Calculated properties

ZrTiSi (Fmmm, no. 69)
functional: PET-OMat-S (machine-learned potential)
K_0: 126 GPa